Computed values

When Mg3PtAu2 (P4/mmm) is calculated with OFR2, the unit cell volume is 98.78 Å³, the number of formula units Z is 1 and the volume per atom is 16.46 Å³.
When ordered ZnS0.5Te0.5 (R3m) is calculated with PET-OMAD-S (machine-learned potential), the unit cell volume (hexagonal axes, 12 atoms) is 281.7 Å³.
When ordered Ga0.5Al0.5N (Cm) is calculated with DFT (PBE), the unit cell volume is 179.4 Å³, the number of atoms in the cell is 16 and the volume per atom is 11.21 Å³.
When Cd2HgZnTe4 (Pm) is calculated with HISS, the unit cell volume (8 atoms) is 264.8 Å³ and the volume per atom is 33.10 Å³.
We ran DFT-LDA on Al5P4As (R3m) and found that its unit cell volume (hexagonal axes) is 618.0 Å³ and its number of atoms in the cell is 30.
We ran DFT (PBEsol) on SmAsTe (Pnma) and found that its unit cell volume is 307.4 Å³ and its number of formula units Z is 4.
When InGaP2 (R3m) is calculated with DFT-LDA, the unit cell volume (hexagonal axes) is 534.7 Å³ and the number of formula units Z is 6.
We ran r2SCAN+rVV10 on CsMo3S3 (P6_3/m) and found that its unit cell volume is 327.3 Å³, its number of formula units Z is 2 and its volume per atom is 23.38 Å³.
We ran MACE-MPA-0 (machine-learned potential) on Ru2Ni (P-3m1) and found that its unit cell volume is 39.46 Å³ and its number of formula units Z is 1.
When Na3TcO4 (P2/c) is calculated with DFT (r2SCAN), the unit cell volume is 185.6 Å³ and the number of atoms in the cell is 16.
We ran r2SCAN+rVV10 on LiCuCdSiSe2S2 (Pc) and found that its unit cell volume is 337.3 Å³, its number of formula units Z is 2 and its volume per atom is 21.08 Å³.
We ran r2SCAN+D3(BJ) on cubic CsPbBr3 and found that its unit cell volume (5 atoms) is 204.8 Å³.
We ran MACE-MPA-0 (machine-learned potential) on costibite CoSbS (Pmn2_1) and found that its unit cell volume (6 atoms) is 102.3 Å³ and its volume per atom is 17.05 Å³.
We ran MACE-MPA-0 (machine-learned potential) on Ga3AlN2Sb2 (Cm) and found that its unit cell volume is 307.7 Å³ and its number of formula units Z is 2.
We ran PET-MAD-S 1.6 (machine-learned potential) on AgS (F-43m) and found that its unit cell volume is 180.1 Å³, its number of atoms in the cell is 8 and its volume per atom is 22.51 Å³.
When CuNb4Te2Se6 (C2/m) is calculated with r2SCAN+rVV10, the unit cell volume is 571.7 Å³, the number of atoms in the cell is 26 and the volume per atom is 21.99 Å³.
We ran r2SCAN+rVV10 on NaAgCu2O4 (C2/m) and found that its unit cell volume is 181.9 Å³ and its number of formula units Z is 2.
We ran DFT (r2SCAN) on NbReO2(PO4)2 (P-1) and found that its unit cell volume is 173.6 Å³ and its number of atoms in the cell is 14.
When ZrPdAg (I4mm) is calculated with hybrid DFT (HSE06), the unit cell volume (6 atoms) is 107.8 Å³ and the volume per atom is 17.97 Å³.
We ran PET-OMat-S (machine-learned potential) on A-type Gd2O3 and found that its unit cell volume (Z = 1) is 72.36 Å³ and its volume per atom is 14.47 Å³.
When ilmenite-type MnSnO3 (R-3) is calculated with DFT (PBEsol), the unit cell volume (hexagonal axes, Z = 6) is 358.9 Å³ and the volume per atom is 11.96 Å³.
When NaO (Immm) is calculated with DFT (PBE), the unit cell volume (8 atoms) is 110.2 Å³.
When Cs3BrI2 (C2/m) is calculated with AM05, the unit cell volume is 1120 Å³ and the number of formula units Z is 4.
When HoCoGe2 (Cmcm) is calculated with PET-OMat-S (machine-learned potential), the unit cell volume is 282.9 Å³ and the number of formula units Z is 4.
When LiCo3O4 (C2/m) is calculated with r2SCAN+U, the unit cell volume is 146.7 Å³ and the number of atoms in the cell is 16.
When Al4Co3Ru (Im-3m) is calculated with PET-MAD-S 1.6 (machine-learned potential), the unit cell volume (16 atoms) is 190.1 Å³.
We ran OFR2 on ordered Mg0.5Zn0.25Cd0.25Te (Pm) and found that its unit cell volume is 255.1 Å³ and its number of atoms in the cell is 8.
We ran PBE+U on Fe3AsO4F3 (R3) and found that its unit cell volume (hexagonal axes) is 577.8 Å³ and its number of atoms in the cell is 33.
When CoBO3 (R-3c) is calculated with r2SCAN+U, the unit cell volume (hexagonal axes, Z = 6) is 235.2 Å³.
When CoSbO2(PO4) (I4_1/amd) is calculated with r2SCAN+U+rVV10, the unit cell volume is 799.2 Å³ and the number of atoms in the cell is 72.
When Ir3Sn2Pb (R32) is calculated with r2SCAN+SOC, the unit cell volume (hexagonal axes, 36 atoms) is 719.0 Å³ and the volume per atom is 19.97 Å³.
When Cs2PdH4 (P4_2/mnm) is calculated with BLYP, the unit cell volume is 377.2 Å³ and the number of atoms in the cell is 14.